Computed values

TiBe4 (I4/mmm) by r2SCAN meta-GGA -> magnetic moment 0.00 μB/formula unit
MnFeCo2Ni4 (Pmm2) by rSCAN (remark: another spin order may be lower) -> magnetic moment 12.30 μB per formula unit
Na2Li2Au (P4/nmm) by r2SCAN meta-GGA -> total magnetic moment 0.00 μB per formula unit
Ba2PdWO6 (Fm-3m) by r²SCAN+U -> magnetic moment per formula unit 0.00 μB
CsCr3Te5 (C2/m) by r²SCAN+rVV10 -> magnetic moment 9.0 μB/formula unit
Rb2NiF5 (Cmcm) by PBE+U (remark: another spin order may be lower) -> total spin moment 1.00 μB per formula unit
In2Ge3Te3O18 (R32) by r2SCAN meta-GGA -> magnetic moment 0.00 μB per formula unit
Gd3SnO (Pm-3m) by r2SCAN meta-GGA -> total magnetic moment 0.00 μB per formula unit
GaSnO3 (P-31m) by r2SCAN meta-GGA -> total magnetic moment 0.00 μB/formula unit
FrFeS2 (C2/c) by r²SCAN+rVV10 -> total spin moment per formula unit 0.00 μB
L12 PtFe3 (Pm-3m) by DFT (PBEsol) -> total magnetic moment per formula unit 8.22 μB
Fe3Co3Mg2C2 (P4mm) by DFT (PBE) (remark: another spin order may be lower) -> magnetic moment 5.08 μB per formula unit
PrSc7Hf8N16 (C2/m) by r2SCAN meta-GGA (remark: 4f moments left out) -> net moment per formula unit 0.00 μB
Ag7AsSe2S4 (P213) by r2SCAN meta-GGA -> net magnetic moment per formula unit 0.00 μB
Ni2MnGa (I4/mmm) by DFT (PBEsol) -> total magnetic moment 4.03 μB per formula unit
Fe4MnCo2Pt (P4/mmm) by optB88-vdW (remark: another spin order may be lower) -> magnetic moment 16.63 μB/formula unit
Y16Rh15In (Fm-3m) by r2SCAN meta-GGA -> total spin moment 0.00 μB per formula unit
ScNbRuFe (P4mm) by r2SCAN meta-GGA -> total magnetic moment 0.30 μB/formula unit
ScB2C2 (Pbcn) by r2SCAN meta-GGA -> magnetic moment 0.00 μB per formula unit
D022 TaPt3 (I4/mmm) by r2SCAN meta-GGA -> total magnetic moment 0.00 μB per formula unit
Fe2VS4 (Fdd2) by r²SCAN+rVV10 -> magnetic moment per formula unit 0.00 μB
Ti3CBi (Cmcm) by r²SCAN+rVV10 -> net magnetic moment 0.00 μB/formula unit
GdCo2Ni3 (Cmmm) by DFT (PBEsol) (remark: not the ground state) -> magnetic moment 10.65 μB/formula unit
CoCu (P-6m2) by DFT-LDA -> total magnetic moment 1.46 μB per formula unit
CrNiAs8 (P-31c) by DFT (PBE) (remark: another spin order may be lower) -> net moment per formula unit 1.76 μB
Fe2Co2Al (R-3m) by TASK -> magnetic moment 8.49 μB/formula unit
Co8Si3Ge (Pm) by RPBE (remark: another spin order may be lower) -> magnetic moment per formula unit 3.43 μB
EuRe4B4 (P42/n) by DFT (PBE) -> magnetic moment per formula unit 0.00 μB
Cu2MgSiSeS3 (Pmn21) by r2SCAN meta-GGA -> total spin moment per formula unit 0.00 μB
K2CaH2F2 (I4/mmm) by r²SCAN+rVV10 -> net magnetic moment per formula unit 0.00 μB
Fe3Co (P4/mmm) by r2SCAN meta-GGA -> total spin moment 9.77 μB per formula unit
V3Co4Si (Pmmm) by DFT-LDA (remark: another spin order may be lower) -> magnetic moment 5.63 μB per formula unit